DFT results

crystal & symmetry & functional & result \\
\hline
orthorhombic Cd$_{3}$MnSe$_{4}$ & #25 & PBEsol & unit cell volume 215.1 Å³; number of formula units Z 1; volume per atom 26.89 Å³ \\
tetragonal ordered RbLiS$_{0.5}$Se$_{0.5}$ & #99 & optB88-vdW & unit cell volume (6 atoms) 148.9 Å³ \\
PtFeCoNi & Pmm2 & MACE-MPA-0 (machine-learned potential) & unit cell volume (4 atoms) 50.47 Å³ \\
TiPtTe4 & P2/m & PBE+D3(BJ) & unit cell volume 152.7 Å³; number of atoms in the cell 6 \\
orthorhombic MnP & Pnma & SevenNet-l3i5 (machine-learned potential) & unit cell volume (Z = 4) 95.59 Å³; volume per atom 11.95 Å³ \\
Heusler Fe$_{2}$MnSi & - & PBEsol & unit cell volume (Z = 4) 170.3 Å³ \\
NbMo4 & Fmmm & PET-MAD-S 1.6 (machine-learned potential) & unit cell volume (Z = 4) 323.8 Å³ \\
hexagonal GaGdGe & #187 & PBE & unit cell volume 64.10 Å³; number of formula units Z 1 \\
Cu2InBTe3Se & P1 & r²SCAN & unit cell volume (8 atoms) 196.0 Å³; volume per atom 24.50 Å³ \\
CoNb2O6 & Pbcn & r2SCAN0 & unit cell volume (Z = 4) 403.2 Å³ \\
cubic B$_{6}$MoNi$_{20}$Zn$_{2}$ & #225 & r²SCAN & unit cell volume (Z = 4) 1132 Å³; volume per atom 9.760 Å³ \\
cubic Mo$_{3}$Rh & #223 & PET-MAD-S 1.6 (machine-learned potential) & unit cell volume (8 atoms) 121.6 Å³; volume per atom 15.20 Å³ \\